First-principles data

tetragonal Co3 Cu3 Ni1 (space group I4mm, #107)
functional: EAM (force field)
cell volume (Z = 2): 159.7 Å³
volume per atom: 11.41 Å³

monoclinic Na1 S1 Sb1 (space group P21/m, #11)
functional: MACE-MPA-0 (machine-learned potential)
unit cell volume: 178.0 Å³
number of formula units Z: 2
volume per atom: 29.67 Å³

cubic C12 Co8 La21 Sn7 (space group Fm-3m, #225)
functional: DFT-r2SCAN
unit cell volume (192 atoms): 4460 Å³

tetragonal Te2 Ti3 (space group I4/mmm, #139)
functional: r2SCAN+D4
conventional cell volume: 223.3 Å³
number of formula units Z: 2